Task: estimate the SOGGA result for kesterite Ag2ZnSnTe4.
Answer: conventional cell volume 491.8 Å³ and number of atoms in the cell 16

Q: What does optB86b-vdW give for tetragonal KO2 [I4/mmm]?
A: The unit cell volume (Z = 2) is 99.06 Å³ and the volume per atom is 16.51 Å³.

Task: estimate the r²SCAN result for K3CuSn4 [Pmmn].
Answer: cell volume 566.9 Å³ and number of atoms in the cell 16

Task: estimate the revTPSS result for D024 TiPd3 [P63/mmc].
Answer: volume of the conventional unit cell 232.2 Å³ and number of formula units Z 4

Q: What does LDA give for BaPtGe3 [I4mm]?
A: The cell volume (Z = 2) is 206.4 Å³.

Q: What does r2SCAN+rVV10 give for FeTaTe3 [P2_1/m]?
A: The cell volume is 267.5 Å³ and the number of atoms in the cell is 10.

Task: estimate the PET-MAD-S 1.6 (machine-learned potential) result for SrPo [Fm-3m].
Answer: volume of the unit cell (8 atoms) 316.9 Å³

Task: estimate the r²SCAN result for Ag9Cu [C2/m].
Answer: volume of the unit cell (20 atoms) 335.3 Å³

Task: estimate the PBEsol result for SiO2 [C2].
Answer: cell volume (Z = 8) 368.9 Å³

Task: estimate the r2SCAN+rVV10 result for W2MoTe2Se4 [P3m1].
Answer: volume of the conventional unit cell (Z = 1) 206.2 Å³

Task: estimate the r²SCAN result for TaO2 [P2_1/c].
Answer: unit cell volume (Z = 4) 139.9 Å³

Q: What does r²SCAN give for Mg2ZnO3 [C2/m]?
A: The unit cell volume is 113.0 Å³ and the number of formula units Z is 2.

Task: estimate the r²SCAN result for La2Pt [Pnnm].
Answer: volume of the conventional unit cell 206.2 Å³ and number of atoms in the cell 6

Q: What does GAM give for AgIrS2 [P-3m1]?
A: The unit-cell volume is 74.31 Å³ and the number of atoms in the cell is 4.

Task: estimate the PET-OMAD-S+D3(BJ) (machine-learned potential) result for Ba4TeS3 [Pm-3m].
Answer: conventional cell volume (8 atoms) 267.2 Å³ and volume per atom 33.40 Å³

Task: estimate the PBEsol result for In2Ga3Al2P7 [R3m].
Answer: unit-cell volume (hexagonal axes, 42 atoms) 909.5 Å³

Task: estimate the HSE06 result for Ba2Ta15O32 [R-3].
Answer: volume of the conventional unit cell (hexagonal axes) 1878 Å³ and number of atoms in the cell 147

Q: What does Stillinger-Weber (force field) give for Hg6SSe2Te3 [P3m1]?
A: The volume of the conventional unit cell is 362.6 Å³ and the number of atoms in the cell is 12.

Task: estimate the MS2 result for 2H-SnS2.
Answer: unit cell volume 76.14 Å³ and number of formula units Z 1

Q: What does PBEsol give for Ga2Al3P3As2 [Cm]?
A: The unit-cell volume (20 atoms) is 425.6 Å³.

Task: estimate the vdW-DF-cx result for CsAg5Te3 [P42/mnm].
Answer: cell volume (Z = 4) 947.9 Å³

Q: What does MACE-MPA-0 (machine-learned potential) give for BaSrPd2Zn2 [C2/m]?
A: The cell volume V is 312.4 Å³ and the number of formula units Z is 2.

Q: What does r2SCAN+rVV10 give for HgZn2F6 [Pbcn]?
A: The unit cell volume (36 atoms) is 441.7 Å³.

Task: estimate the r2SCAN+SOC result for SnSi8C [R3m].
Answer: cell volume (hexagonal axes) 582.7 Å³ and number of atoms in the cell 30

Task: estimate the PBE result for NaPS3 [P2_1/m].
Answer: cell volume V 507.4 Å³ and number of atoms in the cell 20

Task: estimate the r2SCAN+rVV10 result for Pb2MgZn7Sn2O8 [P1].
Answer: cell volume 312.0 Å³, number of atoms in the cell 20 and volume per atom 15.60 Å³

Task: estimate the r²SCAN result for LiBF4 [I-4].
Answer: unit-cell volume 176.5 Å³ and number of formula units Z 2

Q: What does HSE03 give for Pb3SrO4 [Pm-3m]?
A: The conventional cell volume (Z = 1) is 140.5 Å³ and the volume per atom is 17.57 Å³.

Q: What does r²SCAN give for CoNiCu [P3m1]?
A: The cell volume (Z = 1) is 32.91 Å³ and the volume per atom is 10.97 Å³.

Task: estimate the optPBE-vdW result for PbHg2SnS4 [Pmmm].
Answer: conventional cell volume (Z = 1) 193.1 Å³ and volume per atom 24.14 Å³

Task: estimate the MACE-MPA-0 (machine-learned potential) result for Mn3ZnN [Pm-3m].
Answer: unit cell volume (Z = 1) 55.59 Å³

Task: estimate the MACE-MPA-0 (machine-learned potential) result for CeCu2In [Fm-3m].
Answer: volume of the unit cell 311.8 Å³ and number of formula units Z 4